Formula; Space group; Case; Functional; Remark; Result; measured
FeThI5Cl; P1; -; r2SCAN+U; -; "density ρ 4.72 g/cm³; energy relative to competing phases 30 meV per atom"; -
rock-salt ScS; Fm-3m; at 7.5 GPa; PBEsol; without LO-TO splitting; highest Γ-point phonon frequency 365 1/cm; -
Ba₂InRuO₆; Fm-3m; -; r2SCAN; -; "density ρ 7.02 g/cm³; energy relative to competing phases -46 meV per atom; cohesive energy E_c 5.20 eV per atom"; -
corundum-type titanium(III) oxide; -; -; PBEsol; doubtful; density of states within about 0.2 eV of the Fermi energy 0.424 states/eV per atom; -
HfVNiRh₅; P4/mmm; element: Ni; r2SCAN, with a core hole; -; "average Ni 2p3/2 binding energy (core-hole method) 852.31 eV; range of Ni 2p3/2 core-level binding energies across sites 0.00 eV"; -
InAl₂NAs₂; I-4m2; biaxially strained by +2% in the (001) plane; rSCAN; -; cell volume per atom 19 Å3/atom; -
antiperovskite Sc₃InC; -; -; r2SCAN; -; lowest ω_opt(Γ) (< 0 if imaginary) 141.3 1/cm; -
Si(111) terminated with 2/3 Sb and 1/3 As; -; -; PBEsol; -; grafting energy (ΔE_graft) -0.714 eV per site; -
copper(II) chloride (CuCl₂); P4/mmm; -; PBEsol+D3(BJ); -; E_f -0.3 eV per atom; CuCl2 (C2/m): formation enthalpy = -220.1 kJ/mol (298 K)
lanthanum yttrium oxide (LaYO₃); P-6m2; -; HSEsol; -; theoretical bandgap 3.1 eV; -
LuSc₂Te₃; P6₃/mmc; -; r2SCAN; -; E_f -1.3 eV per atom; -
tantalum tetrachloride (TaCl₄); C2/m; -; HSE06; -; theoretical bandgap 2.1 eV; -
Cs₂SiSe₃; C2/m; -; HSEsol; -; cell volume per atom 36 Å3/atom; -
Ge(SeO3)2; P21/c; -; r2SCAN; -; "density ρ 4.26 g/cm³; energy relative to competing phases -48 meV per atom; cohesive energy E_c 4.01 eV per atom"; density = 4.336 g/cm³ (α, monoclinic, single crystal, X-ray density from lattice parameters)
LiI; P63mc; +3% shear strain between [11-20] and [0001]; r2SCAN; -; "E(ε) − E(0) 0.696 meV per atom; σ_shear 0.202 GPa"; -
RuIF₅; P-1; -; r2SCAN+rVV10; -; "maximum local magnetic moment 1.52 Bohr magnetons; μ_0M 0.00 T; FM stabilisation energy against the most favourable competing order -4.6 meV per magnetic atom"; -
CrVWO₆; P4₂nm; -; r2SCAN+U; -; density ρ 6.71 g/cm³; -
Rb₂CdSnTe₄; I-42m; -; r2SCAN+rVV10; -; cell volume per atom 36 Å3/atom; -
SmGa₂Al₂; I4/mmm; -; r2SCAN; -; "density ρ 5.93 g/cm³; energy relative to competing phases 9 meV per atom; density of states at the Fermi level 0.40 per eV per atom"; -
Rb₂PbSnBr₆; Fm-3m; -; r2SCAN+rVV10; -; "density ρ 4.12 g/cm³; energy relative to competing phases 81 meV per atom; cohesive energy E_c 3.03 eV per atom"; -
YbHgSn; P6₃mc; -; r2SCAN; -; resistivity ρ at 300 K 41 μΩ cm; -
rutile ZnF2; P42/mnm; -; LDA+U; -; theoretical E_g^dir 4.258 eV; band gap = 7.0 eV
Mg₂RhH₆; Fm-3m; -; r2SCAN; -; "density ρ 3.68 g/cm³; energy relative to competing phases 72 meV per atom; density of states at the Fermi level 0.22 per eV per atom"; -
lithium monoboride (LiB); R-3m; -; r2SCAN+rVV10; -; "area-normalized exfoliation energy 32.7 meV Å⁻²; exfoliation energy E_exf (dispersion term omitted) 23.1 meV Å⁻²"; -